Calculated properties

We ran GGA-PBEsol on BeZnTe2 in Cm and found that its configurational energy (Pna21 ordering taken as zero) is 22.75 meV per atom.